Computed values

Calculations on Pd7Ag4Au in P-1, triclinic with r2SCAN yield a cell volume V of 190.4 Å³, a number of atoms in the cell of 12 and a volume per atom of 15.87 Å³. Calculations on ordered RuGe0.5Si0.5 in P2_1, monoclinic with MACE-MPA-0 (machine-learned potential) yield a volume of the conventional unit cell of 111.6 Å³ and a number of atoms in the cell of 8. Calculations on C14H15NO2S in P-1 with r²SCAN+rVV10 yield a volume of the conventional unit cell (66 atoms) of 605.2 Å³. Calculations on AgCu6VMo5O24 in P1, triclinic with r²SCAN+U yield a conventional cell volume of 517.6 Å³ and a number of atoms in the cell of 37. With r²SCAN+D4, we obtain for gamma-ammonium bromide in P4/nmm, tetragonal a unit cell volume of 131.4 Å³ and a number of formula units Z of 2. With r2SCAN, we obtain for TiW3B4 in Pmm2, orthorhombic a conventional cell volume of 82.32 Å³, a number of formula units Z of 1 and a volume per atom of 10.29 Å³. Calculations on MgIr3B4 in P6_3/m, hexagonal with r²SCAN+rVV10 yield a unit-cell volume (Z = 2) of 168.2 Å³. With r2SCAN, we obtain for Ti3Rh4Zn in P4/mmm, tetragonal a unit cell volume of 114.6 Å³ and a number of formula units Z of 1. Calculations on In3Ga5N4As4 in P3m1, trigonal with PET-MAD-S 1.6 (machine-learned potential) yield a unit cell volume of 293.5 Å³ and a number of formula units Z of 1. With GFN1-xTB (tight binding), we obtain for LiW3S6 in P-3m1, trigonal a cell volume V of 155.9 Å³, a number of formula units Z of 1 and a volume per atom of 15.59 Å³. Calculations on Fe2Ge in P-62m, hexagonal with r2SCAN yield a cell volume V of 112.5 Å³ and a number of atoms in the cell of 9. With HSE06, we obtain for Be4CoAl in F-43m a unit cell volume of 207.0 Å³, a number of formula units Z of 4 and a volume per atom of 8.625 Å³. With r2SCAN, we obtain for TiNi6Ge6 in P6/mmm, hexagonal a unit cell volume of 168.4 Å³, a number of formula units Z of 1 and a volume per atom of 12.95 Å³. With PBEsol, we obtain for potassium metaniobate (KNbO3) in R-3, rhombohedral a volume of the unit cell (hexagonal axes) of 449.2 Å³, a number of atoms in the cell of 30 and a volume per atom of 14.97 Å³. Calculations on BaBiS2F in P4/nmm, tetragonal with PBEsol yield a cell volume of 240.6 Å³ and a number of formula units Z of 2. Calculations on Sc5SnBi4 in I4/m, tetragonal with r²SCAN+rVV10 yield a unit cell volume (20 atoms) of 529.8 Å³. With PBEsol, we obtain for Al5PAs4 in Imm2 a volume of the unit cell (20 atoms) of 449.0 Å³. Calculations on PbSn3Te2Se2 in Cmmm, orthorhombic with revTPSS yield a unit cell volume of 479.5 Å³ and a number of atoms in the cell of 16. With PBEsol, we obtain for Na5CuAs2 in C2/m, monoclinic a unit cell volume (16 atoms) of 357.2 Å³. With LDA, we obtain for TiSn3S4Te3Se in Cm, monoclinic a unit cell volume (24 atoms) of 622.2 Å³. Calculations on CaSnF4 in P4/nmm with r2SCAN yield a cell volume of 178.9 Å³ and a number of atoms in the cell of 12. With r2SCAN, we obtain for ScMgNb in P4/nmm a unit cell volume (Z = 2) of 130.1 Å³. Calculations on Sr2HfNbO6 in P4/mmm, tetragonal with PBE yield a volume of the conventional unit cell (Z = 1) of 138.6 Å³. Calculations on TiV2SnS8 in P2/m, monoclinic with r²SCAN+D3(BJ) yield a unit cell volume (12 atoms) of 232.9 Å³. With PBEsol, we obtain for BaZrGe2O7 in Imma a unit cell volume (Z = 4) of 515.4 Å³ and a volume per atom of 11.71 Å³. With r²SCAN+rVV10, we obtain for K2MnPdI6 in P2_1/c, monoclinic a unit cell volume of 714.2 Å³, a number of atoms in the cell of 20 and a volume per atom of 35.71 Å³. Calculations on Ba3Pb2O7 in I4/mmm, tetragonal with PET-OMat-S (machine-learned potential) yield a unit cell volume (Z = 2) of 422.5 Å³. With HSE06, we obtain for SrMn3InAl7Te16 in P1, triclinic a unit cell volume (28 atoms) of 941.6 Å³. With PBEsol, we obtain for Ti2IrGe5 in C222 a unit cell volume of 243.4 Å³ and a number of formula units Z of 2. Calculations on RbLiCr2O4 in R-3m with r²SCAN+U yield a unit cell volume (hexagonal axes) of 259.9 Å³ and a number of formula units Z of 3. With PBEsol, we obtain for Si2SnC in P31m, trigonal a unit cell volume of 206.4 Å³ and a number of atoms in the cell of 12. Calculations on Cd2Hg4Se3S3 in P1, triclinic with PET-OMAD-S (machine-learned potential) yield a conventional cell volume (Z = 1) of 321.3 Å³.